DFT results

SnSSe [P3m1] was studied in PBE+D3(BJ), where its unit cell volume (12 atoms) equals 274.4 Å³.
SrCaRh4Sn4 [Cmmm] was studied in optPBE-vdW, where its unit cell volume (20 atoms) equals 456.3 Å³ and its volume per atom equals 22.82 Å³.
Ga2SbAs [Cm] was studied in optPBE-vdW, where its unit cell volume equals 434.6 Å³ and its number of atoms in the cell equals 16.
Within SCAN, AgKO2 [C2/m] is found to have a unit cell volume of 128.8 Å³ and a number of formula units Z of 2.
MoV3S6Se2 [C2/m] was studied in DFT-PBEsol, where its unit cell volume equals 404.2 Å³, its number of atoms in the cell equals 24 and its volume per atom equals 16.84 Å³.
Within PBE+D3(BJ), InTaSe4 [P-6m2] is found to have a unit cell volume (6 atoms) of 136.2 Å³.
Within PET-OMAD-S (machine-learned potential), Pt3Si2 [P-3m1] is found to have a unit cell volume (Z = 1) of 78.51 Å³.
Within r2SCAN+rVV10, Sn2Ca2As3P [C2] is found to have a unit cell volume of 450.2 Å³ and a number of formula units Z of 2.
Ga3WTi4 [P4/mmm] was studied in DFT-PBEsol, where its unit cell volume equals 122.4 Å³, its number of atoms in the cell equals 8 and its volume per atom equals 15.30 Å³.
LaCaO4 [Cm] was studied in DFT-PBEsol, where its unit cell volume equals 174.9 Å³ and its number of atoms in the cell equals 12.
cubic BiK3 was studied in DFT-PBEsol, where its unit cell volume (16 atoms) equals 625.1 Å³ and its volume per atom equals 39.07 Å³.
Within r2SCAN+U, Cu5Cr2O18P4 [C2/m] is found to have a unit cell volume (58 atoms) of 633.9 Å³.
Within PBE+D4, ZnMg [P-6m2] is found to have a unit cell volume of 36.16 Å³, a number of atoms in the cell of 2 and a volume per atom of 18.08 Å³.
AlCd2O4 [I4/mmm] was studied in DFT-PBEsol, where its unit cell volume (Z = 2) equals 156.6 Å³ and its volume per atom equals 11.18 Å³.
AgBiO2 [P63/mmc] was studied in DFT-PBE, where its unit cell volume (8 atoms) equals 151.6 Å³ and its volume per atom equals 18.95 Å³.
TiRhInO5 [P21/c] was studied in DFT-r2SCAN, where its unit cell volume (Z = 8) equals 709.8 Å³.
Within PET-OMat-S (machine-learned potential), NbNi2Zn3 [P4/mmm] is found to have a unit cell volume (Z = 1) of 80.55 Å³.
Ca4Si3O9(OH)2 [Ama2] was studied in DFT-r2SCAN, where its unit cell volume (Z = 8) equals 1933 Å³.
Ga4IrSr [Pmma] was studied in DFT-r2SCAN, where its unit cell volume equals 234.1 Å³ and its number of atoms in the cell equals 12.
Zn2Sn2Sb3P [C2] was studied in DFT-HSE06, where its unit cell volume equals 466.7 Å³, its number of formula units Z equals 2 and its volume per atom equals 29.17 Å³.
Within DFT-PBEsol, orthorhombic Cu2GeSe3 [Imm2] is found to have a unit cell volume of 255.6 Å³, a number of formula units Z of 2 and a volume per atom of 21.30 Å³.
Within r2SCANh, TeI4 [I41/amd] is found to have a unit cell volume of 3677 Å³, a number of atoms in the cell of 80 and a volume per atom of 45.96 Å³.
Within DFT-r2SCAN, Y2Se3 [R-3c] is found to have a unit cell volume (hexagonal axes, 30 atoms) of 865.6 Å³.
InOs2Ta [Fm-3m] was studied in DFT-r2SCAN, where its unit cell volume (16 atoms) equals 258.7 Å³.
Within DFT-PBEsol, Ti5TaO10 [Amm2] is found to have a unit cell volume (Z = 2) of 368.4 Å³.
GaAuNCl [R3m] was studied in DFT-r2SCAN, where its unit cell volume (hexagonal axes) equals 185.4 Å³, its number of atoms in the cell equals 12 and its volume per atom equals 15.45 Å³.
Within DFT-r2SCAN, Au2BaGe2 [P4/nmm] is found to have a unit cell volume of 227.5 Å³ and a number of atoms in the cell of 10.
Within r2SCAN+U, NiFe2P2O8 [P21/c] is found to have a unit cell volume (26 atoms) of 295.9 Å³ and a volume per atom of 11.38 Å³.
Within LAK, PdPtIr2Si4 [Pm] is found to have a unit cell volume (8 atoms) of 119.2 Å³.
Within r2SCAN+rVV10, Hf2GaInN2Cl2 [P-3] is found to have a unit cell volume (48 atoms) of 904.8 Å³.
Within r2SCAN+U, GaCrTeO6 [P42nm] is found to have a unit cell volume (Z = 2) of 187.4 Å³ and a volume per atom of 10.41 Å³.
Within N12, GaHf2 [I4/mmm] is found to have a unit cell volume of 115.6 Å³, a number of atoms in the cell of 6 and a volume per atom of 19.27 Å³.